Computed values

According to r2SCAN+rVV10, Zr2VTe4 (C2/m) has an abs(m_spin) on Zr (SOC) of 0.15 μ_B and an abs(m_spin) on V (SOC) of 2.32 μ_B.
At the r²SCAN level, tetragonal Nb14FeIr (P4/mmm, No. 123) shows an abs(m_spin) on Fe (SOC) of 2.31 μ_B and a total spin moment (SOC included) of 0.77 μB per formula unit.
According to r2SCAN+rVV10, K3AgU2S6 (C2/m) has an abs(m_spin) on U (SOC) of 1.79 μ_B and a total spin moment (SOC included) of 3.76 μB per formula unit.
According to r2SCAN+rVV10, monoclinic Tl2NbBr6 (P21/c, No. 14) has an abs(m_spin) on Nb (SOC) of 0.68 μ_B and a total spin moment (SOC included) of 1.00 μB per formula unit.
At the r²SCAN level, cubic Ti6InSn (Pm-3, No. 200) shows an abs(m_spin) on Ti (SOC) of 0.83 μ_B and a total spin moment (SOC included) of 7.06 μB per formula unit.
At the r²SCAN level, tetragonal CrPd14Au (P4/mmm, No. 123) shows an abs(m_spin) on Cr (SOC) of 3.32 μ_B and a total spin moment (SOC included) of 0.52 μB per formula unit.
At the r²SCAN level, monoclinic Gd3Bi2O8 (Cm, No. 8) shows an abs(m_spin) on Gd (SOC) of 6.81 μ_B.
According to r²SCAN, triclinic GdWO4Br (P-1, No. 2) has an abs(m_spin) on Gd (SOC) of 6.84 μ_B.
At the r²SCAN level, BiSc2OsO8 (Cmmm) shows an abs(m_spin) on Os (SOC) of 0.42 μ_B.
According to r²SCAN, Ni9PdSb2 (P4/mmm) has an abs(m_spin) on Pd (SOC) of 0.19 μ_B and a total spin moment (SOC included) of 2.29 μB per formula unit.
According to r2SCAN+U, triclinic HgPu2F7 (P-1, No. 2) has an abs(m_spin) on Pu (SOC) of 3.84 μ_B and a total spin moment (SOC included) of 8.70 μB per formula unit.
At the r2SCAN+rVV10 level, orthorhombic CrPo2 (Pnnm, No. 58) shows an abs(m_spin) on Cr (SOC) of 3.57 μ_B.
According to r2SCAN+U+rVV10, monoclinic Ag2PbNiCl8 (P2/m, No. 10) has an abs(m_spin) on Ag (SOC) of 0.24 μ_B and an abs(m_spin) on Ni (SOC) of 1.65 μ_B.
According to r2SCAN+rVV10, KGdTe4 (P4/nbm) has an abs(m_spin) on Gd (SOC) of 7.04 μ_B.
According to r2SCAN+rVV10, TaNb2Se2S4 (P3m1) has an abs(m_spin) on Ta (SOC) of 0.35 μ_B, an abs(m_spin) on Nb (SOC) of 0.42 μ_B and a total spin moment (SOC included) of 2.28 μB per formula unit.
At the r2SCAN+rVV10 level, rhombohedral Rb2MnNp3S8 (R3m, No. 160) shows an abs(m_spin) on Mn (SOC) of 4.39 μ_B and an abs(m_spin) on Np (SOC) of 2.75 μ_B.
According to r2SCAN+U, K3CrW2O9 (P-3m1) has an abs(m_spin) on Cr (SOC) of 2.37 μ_B.
According to r²SCAN, tetragonal Pt2MnIn (I4/mmm, No. 139) has an abs(m_spin) on Pt (SOC) of 0.16 μ_B, an abs(m_spin) on Mn (SOC) of 4.11 μ_B and a total spin moment (SOC included) of 4.41 μB per formula unit.
At the r²SCAN level, tetragonal V4CrPt5 (P4/mmm, No. 123) shows an abs(m_spin) on Cr (SOC) of 3.13 μ_B.
According to r2SCAN+rVV10, orthorhombic AgBiNpS4 (Imma, No. 74) has an abs(m_spin) on Np (SOC) of 2.79 μ_B.
At the r2SCAN+rVV10 level, rhombohedral CsPaTe2 (R-3m, No. 166) shows an abs(m_spin) on Pa (SOC) of 1.37 μ_B.
According to r²SCAN, hexagonal KAmO2(CO3) (P63/mmc, No. 194) has an abs(m_spin) on Am (SOC) of 3.28 μ_B.
At the r2SCAN+U level, monoclinic TlMnCrO6 (C2, No. 5) shows an abs(m_spin) on Mn (SOC) of 2.58 μ_B, an abs(m_spin) on Cr (SOC) of 1.20 μ_B and a total spin moment (SOC included) of 4.00 μB per formula unit.
According to r2SCAN+rVV10, tetragonal MnAl2Te4 (I-4, No. 82) has an abs(m_spin) on Mn (SOC) of 4.38 μ_B.